Simulation summary

crystal; symmetry; functional; result
orthorhombic Sm2V2Ni3Ge3; Ibam; PBE; "volume of the unit cell 688.4 Å³; number of atoms in the cell 40"
Sn2TiSe4Te2; C2/m; LDA; unit cell volume (18 atoms) 454.7 Å³
tetragonal CuAlGeSe4; I-4; r²SCAN+rVV10; volume of the conventional unit cell (14 atoms) 326.1 Å³
tetragonal Hg2Zn2SeTe3; P-4m2; Stillinger-Weber (force field); volume of the conventional unit cell (8 atoms) 234.9 Å³
Zr3Ta3Ir2; R32; PBEsol; "volume of the conventional unit cell (hexagonal axes, Z = 3) 428.4 Å³; volume per atom 17.85 Å³"
EuTlSSe; R3m; PBE; "volume of the conventional unit cell (hexagonal axes, Z = 3) 348.5 Å³; volume per atom 29.04 Å³"
cubic LiRhAl2; Fm-3m; r2SCAN; unit cell volume (Z = 4) 215.2 Å³
monoclinic Rh3Te4; C2/m; CHGNet 0.3.0 (machine-learned potential); "unit cell volume 316.4 Å³; number of formula units Z 2"
orthorhombic terbium manganite; Pnma; revPBE+D3; "cell volume 228.2 Å³; number of atoms in the cell 20"
monoclinic KI2; C2/m; PBEsol; "unit cell volume 604.6 Å³; number of atoms in the cell 12"
Sr9Ca17PbO27; R3m; r2SCAN; "unit cell volume (hexagonal axes) 2435 Å³; number of formula units Z 3"
orthorhombic ordered Zr0.5Ti0.5Si2; Amm2; PBE; "cell volume 187.1 Å³; number of atoms in the cell 12; volume per atom 15.59 Å³"